Compound, Symmetry, Case, Theory, Remark, Result
CdGaPS, "R3m, rhombohedral", CB electrons, r2SCAN + SOC, -, peak thermoelectric power factor per relaxation time at 600 K for a thermopower magnitude of 100 μV/K or more 3.9 ×10¹⁰ W/(m K² s)
amorphous Ge38Sb29Se33, -, -, r2SCAN+rVV10, a learned potential made the glass, mass per unit volume 5.32 g/cm3
yttrium oxide, "Ia-3, cubic", "Cl_i diffusion, bixbyite, q = -1", r2SCAN meta-GGA, -, E_mig for 3D diffusion 1.96 eV
BeGeAsP, I212121, at 300 K, r2SCAN meta-GGA, -, lattice thermal conductivity 46 W/m·K; isotopically pure κph 51 W/m·K; lattice thermal conductivity at a grain size of 100 nm 12 W/m·K; lattice thermal diffusivity αL 25 mm²/s; CV 1.83 MJ/(m³ K); heat-capacity-weighted anharmonic linewidth (% of frequency) 0.27
U3NiRu2Al3, "P-62m, hexagonal", -, r2SCAN meta-GGA, -, ⟨V_Bader⟩(U) 20.5 Å3; ⟨V_Bader⟩(Ni) 23.4 Å3; ⟨V_Bader⟩(Ru) 23.0 Å3; ⟨V_Bader⟩(Al) 10.8 Å3
1T-hafnium disulfide, -, CB electrons, r2SCAN + SOC, "The undoped crystal's own electrons and holes change the coefficient by 10 μV/K or more up to 10¹⁸ per cm³ at 900 K, and the second set's often at heavier doping and lower temperature too. Those values hang on the gap, and on giving electrons and holes the same relaxation time. r2SCAN usually makes a gap too narrow. HSE06 gives these bands a gap of 1.84 eV", 900 K Seebeck coefficient when doped to 1e+18 carriers per cubic centimeter -749 μV/K; 900 K Seebeck coefficient when doped to 1e+19 carriers per cubic centimeter -562 μV/K; 900 K Seebeck coefficient when doped to 1e+20 carriers per cubic centimeter -365 μV/K; 900 K Seebeck coefficient when doped to 1e+21 carriers per cubic centimeter -177 μV/K
LiCaAlN2, "P2_1/c, monoclinic", at 600 K, r2SCAN meta-GGA, -, cubic anharmonic force as a percentage of the harmonic force at classical thermal displacements 20; four-phonon scattering as a percentage of all scattering of heat-carrying phonons 11; percentage contribution of tunneling to thermal conductivity 16
Ir3RuTe8, R-3, -, PBEsol+DMFT, -, largest persistent d-electron local moment in the paramagnet 0.133 μ_B; maximum equal-time d-shell moment 1.310 μ_B; quasiparticle mass enhancement 1.026
CsLa2CuSe3S, "Cmcm, orthorhombic", -, r2SCAN+rVV10, -, DOS-weighted average of E − E_VBM over occupied Cu 3d states -1.51 eV; Se 4p electron count per atom (filled states) 4.8; DOS-weighted average of E − E_VBM over occupied Se 4p states -2.21 eV; S 3p electron count per atom (filled states) 4.9; DOS-weighted average of E − E_VBM over occupied S 3p states -2.65 eV
BiRhS, "P2_13, cubic", -, HSE06 + SOC, -, S_undoped(600 K) with DOS scattering 569 μV/K; S_undoped(900 K) with DOS scattering 368 μV/K
Sr2BiFeO6, "P2_1/c, monoclinic", -, r2SCAN meta-GGA, -, θCW -462 K
Zn2AsAt, "I-42d, tetragonal", -, r2SCAN+rVV10 shifted to the HSE06 gap, -, "calculated absorption threshold measured from the band-gap energy 0.06 eV; threshold energy for direct absorption of 10 per micrometer 2.99 eV; α_direct at λ = 589 nm 3.9 per μm; ideal solar cell efficiency η (thickness L = 0.5 μm, direct absorption) 27.4 %"